{"compound": "SrPdSb (strontium palladium antimonide)", "space_group": "P-6m2", "system": "Sb-121 Moessbauer spectrometry", "method": "r2SCAN+rVV10", "Sb isomer shift δ (vs. InSb) [mm/s]": 1.43, "quadrupole coupling eQV_zz at the Sb site [mm/s]": 1.87, "zz component of the Sb electric-field-gradient tensor in its principal axis system [×10²¹ V/m²]": -4.28, "electric field gradient asymmetry η at the antimony nucleus": 0.00}
{"compound": "CaMnSbO6", "space_group": "P-31c", "system": "Sb-121 Moessbauer spectrometry", "method": "r2SCAN", "Sb isomer shift δ (vs. InSb) [mm/s]": 7.73, "quadrupole coupling eQV_zz at the Sb site [mm/s]": -2.19, "zz component of the Sb electric-field-gradient tensor in its principal axis system [×10²¹ V/m²]": 5.00, "electric field gradient asymmetry η at the antimony nucleus": 0.00}
{"compound": "Cs2SbAs2", "space_group": "Fmmm", "system": "Sb-121 Moessbauer spectrometry", "method": "r2SCAN+rVV10", "Sb isomer shift δ (vs. InSb) [mm/s]": -0.74, "quadrupole coupling eQV_zz at the Sb site [mm/s]": 13.81, "zz component of the Sb electric-field-gradient tensor in its principal axis system [×10²¹ V/m²]": -31.5, "electric field gradient asymmetry η at the antimony nucleus": 0.51}
{"compound": "BaYAu2Sb2 (barium yttrium gold antimonide)", "space_group": "P-3m1", "system": "Sb-121 Moessbauer spectrometry", "method": "r2SCAN+rVV10", "Sb isomer shift δ (vs. InSb) [mm/s]": 1.30, "quadrupole coupling eQV_zz at the Sb site [mm/s]": 5.10, "zz component of the Sb electric-field-gradient tensor in its principal axis system [×10²¹ V/m²]": -11.6, "electric field gradient asymmetry η at the antimony nucleus": 0.00}
{"compound": "Cs3Sb2Br3Cl6", "space_group": "P-3m1", "system": "Sb-121 Moessbauer spectrometry", "method": "r2SCAN+rVV10", "Sb isomer shift δ (vs. InSb) [mm/s]": -8.98, "quadrupole coupling eQV_zz at the Sb site [mm/s]": 2.40, "zz component of the Sb electric-field-gradient tensor in its principal axis system [×10²¹ V/m²]": -5.47, "electric field gradient asymmetry η at the antimony nucleus": 0.00}
{"compound": "Ni7GaSb2As2", "space_group": "I4/mmm", "system": "Sb-121 Moessbauer spectrometry", "method": "r2SCAN", "Sb isomer shift δ (vs. InSb) [mm/s]": -0.59, "quadrupole coupling eQV_zz at the Sb site [mm/s]": -1.68, "zz component of the Sb electric-field-gradient tensor in its principal axis system [×10²¹ V/m²]": 3.84, "electric field gradient asymmetry η at the antimony nucleus": 0.00}
{"compound": "Ti5Sb3P", "space_group": "P63/mcm", "system": "Sb-121 Moessbauer spectrometry", "method": "r2SCAN", "Sb isomer shift δ (vs. InSb) [mm/s]": 1.76, "quadrupole coupling eQV_zz at the Sb site [mm/s]": -5.91, "zz component of the Sb electric-field-gradient tensor in its principal axis system [×10²¹ V/m²]": 13.5, "electric field gradient asymmetry η at the antimony nucleus": 0.75}
{"compound": "VPd6Sb", "space_group": "P4/mmm", "system": "121Sb Mössbauer spectrum", "method": "r2SCAN", "Sb isomer shift δ (vs. InSb) [mm/s]": 0.54, "quadrupole coupling eQV_zz at the Sb site [mm/s]": -0.56, "zz component of the Sb electric-field-gradient tensor in its principal axis system [×10²¹ V/m²]": 1.27, "electric field gradient asymmetry η at the antimony nucleus": 0.00}
{"compound": "RbBa3SbO6", "space_group": "R-3c", "system": "121Sb Mössbauer spectrum", "method": "r2SCAN", "Sb isomer shift δ (vs. InSb) [mm/s]": 7.14, "quadrupole coupling eQV_zz at the Sb site [mm/s]": -0.25, "zz component of the Sb electric-field-gradient tensor in its principal axis system [×10²¹ V/m²]": 0.57, "electric field gradient asymmetry η at the antimony nucleus": 0.00}
{"compound": "RhSnSbO6", "space_group": "P42nm", "system": "Sb-121 Moessbauer spectrometry", "method": "r2SCAN", "Sb isomer shift δ (vs. InSb) [mm/s]": 7.54, "quadrupole coupling eQV_zz at the Sb site [mm/s]": 2.20, "zz component of the Sb electric-field-gradient tensor in its principal axis system [×10²¹ V/m²]": -5.01, "electric field gradient asymmetry η at the antimony nucleus": 0.71}
{"compound": "Y6BiSb2Te3", "space_group": "C2/m", "system": "Sb-121 Moessbauer spectrometry", "method": "r2SCAN+rVV10", "Sb isomer shift δ (vs. InSb) [mm/s]": 1.72, "quadrupole coupling eQV_zz at the Sb site [mm/s]": -0.63, "zz component of the Sb electric-field-gradient tensor in its principal axis system [×10²¹ V/m²]": 1.44, "electric field gradient asymmetry η at the antimony nucleus": 0.00}
{"compound": "NaMgSbCl6", "space_group": "P-31c", "system": "Sb-121 Moessbauer spectrometry", "method": "r2SCAN+rVV10", "Sb isomer shift δ (vs. InSb) [mm/s]": -10.94, "quadrupole coupling eQV_zz at the Sb site [mm/s]": -0.54, "zz component of the Sb electric-field-gradient tensor in its principal axis system [×10²¹ V/m²]": 1.23, "electric field gradient asymmetry η at the antimony nucleus": 0.00}
{"compound": "CoNi9Sb2 (cobalt nickel antimonide)", "space_group": "P4/mmm", "system": "Sb-121 Moessbauer spectrometry", "method": "r2SCAN", "Sb isomer shift δ (vs. InSb) [mm/s]": 2.95, "quadrupole coupling eQV_zz at the Sb site [mm/s]": -0.99, "zz component of the Sb electric-field-gradient tensor in its principal axis system [×10²¹ V/m²]": 2.26, "electric field gradient asymmetry η at the antimony nucleus": 0.00}
{"compound": "CaSbO2At", "space_group": "Cmcm", "system": "Sb-121 Moessbauer spectrometry", "method": "r2SCAN", "Sb isomer shift δ (vs. InSb) [mm/s]": -4.79, "quadrupole coupling eQV_zz at the Sb site [mm/s]": 10.10, "zz component of the Sb electric-field-gradient tensor in its principal axis system [×10²¹ V/m²]": -23.0, "electric field gradient asymmetry η at the antimony nucleus": 0.16}
{"compound": "Zr2FePdSb2 (zirconium iron palladium antimonide)", "space_group": "I-42d", "system": "Sb-121 Moessbauer spectrometry", "method": "r2SCAN", "Sb isomer shift δ (vs. InSb) [mm/s]": 2.58, "quadrupole coupling eQV_zz at the Sb site [mm/s]": 1.53, "zz component of the Sb electric-field-gradient tensor in its principal axis system [×10²¹ V/m²]": -3.50, "electric field gradient asymmetry η at the antimony nucleus": 0.84}
{"compound": "Ba5SbP2", "space_group": "I4/mcm", "system": "121Sb Mössbauer spectrum", "method": "r2SCAN+rVV10", "Sb isomer shift δ (vs. InSb) [mm/s]": 1.13, "quadrupole coupling eQV_zz at the Sb site [mm/s]": 0.32, "zz component of the Sb electric-field-gradient tensor in its principal axis system [×10²¹ V/m²]": -0.72, "electric field gradient asymmetry η at the antimony nucleus": 0.00}